Computed values

compound; symmetry; theory; unit cell volume [Å³]; number of atoms in the cell
B2 PdAl; No. 221; PET-OMAD-S (machine-learned potential); 28.15; 2